## half-Heusler TiIrSb
PBEsol on HSE06 bands + SOC results
hole mobility μh at 300 K (averaged over directions): 86.32 cm²/Vs